{"compound": "KAsO3", "space_group": "R-3", "method": "DFT-r2SCAN", "unit-cell volume (hexagonal axes) [Å³]": 1563, "number of formula units Z": 18}
{"compound": "L12 Ag3Au", "method": "PET-OMat-S (machine-learned potential)", "volume of the conventional unit cell [Å³]": 71.26, "number of atoms in the cell": 4}
{"compound": "YB12", "space_group": "Fm-3m", "method": "DFT-PBE", "volume of the unit cell (Z = 4) [Å³]": 420.3, "volume per atom [Å³]": 8.082}
{"compound": "Ba3SrGe2O8", "space_group": "P-3m1, No. 164", "method": "DFT-r2SCAN", "unit cell volume [Å³]": 237.2, "number of formula units Z": 1, "volume per atom [Å³]": 16.94}
{"compound": "potassium aluminate (KAlO2)", "space_group": "Fd-3m, No. 227", "method": "DFT-r2SCAN", "cell volume V [Å³]": 508.2, "number of atoms in the cell": 32}
{"compound": "(NH4)3Ga2(PO4)3", "space_group": "C2/c, No. 15", "method": "DFT-r2SCAN", "unit cell volume [Å³]": 1160, "number of formula units Z": 4}
{"compound": "pyrochlore ytterbium titanate", "method": "DFT-r2SCAN", "conventional cell volume [Å³]": 1005, "number of formula units Z": 8}
{"compound": "MgCdHgS3", "space_group": "P-4m2, No. 115", "method": "PET-OMAD-S (machine-learned potential)", "unit-cell volume [Å³]": 289.5, "number of atoms in the cell": 12}